Computed values

We ran PET-OMat-S (machine-learned potential) on Si2CGe (space group No. 160) and found that its unit cell volume (hexagonal axes) is 184.0 Å³, its number of atoms in the cell is 12 and its volume per atom is 15.34 Å³.
When Na3Ce2HfS6 (space group No. 12) is calculated with r²SCAN, the cell volume is 552.0 Å³, the number of formula units Z is 2 and the volume per atom is 23.00 Å³.
We ran MACE-MPA-0 (machine-learned potential) on BaSrCeSnO6 (space group No. 47) and found that its unit-cell volume (10 atoms) is 159.2 Å³.
We ran r2SCAN+rVV10 on Rb2TlNpBr6 (space group P21/c) and found that its unit cell volume (20 atoms) is 753.6 Å³.
We ran GGA-PBEsol on NaCuO (space group No. 123) and found that its cell volume is 42.03 Å³ and its number of atoms in the cell is 3.
We ran r²SCAN on TiW (space group No. 227) and found that its unit-cell volume is 256.6 Å³ and its number of atoms in the cell is 16.
When LaPt2GeSb (space group No. 129) is calculated with r²SCAN, the cell volume (Z = 2) is 210.7 Å³.
We ran r²SCAN on BaCaPd (space group Pnma) and found that its volume of the conventional unit cell (12 atoms) is 445.0 Å³.